| crystal | space group | theory | result |
|---|---|---|---|
| Mn2TaGe | I4/mmm | DFT (r2SCAN) | number of electrons in occupied 4p states per Ge atom 3.2; occupied Ge 4p band centre relative to E_F -4.14 eV |
| cubic Cl6 Cu1 Rb2 Rh1 | Fm-3m | DFT (r2SCAN) | m_e* (DOS) 1.0 m_e; effective conduction band density of states (300 K) 2.7e+19 per cm³; energy distance from the lowest conduction band to the next 1.79 eV; hole mass 0.69 m_e; hole density-of-states effective mass 6.9 m_e; valence band effective density of states N_v at 300 K 4.6e+20 per cm³ |